Simulation summary

At the r²SCAN+U level, the (1 0 1) facet of SrMg24Zn3Ni4O32 in I4/mmm, tetragonal shows a γ_surf of 1.41 J/m^2.
According to r²SCAN+rVV10, the (2 0 -1) facet of CuMg3AlTe5 in P21, monoclinic has a γ_surf of 0.44 J/m^2.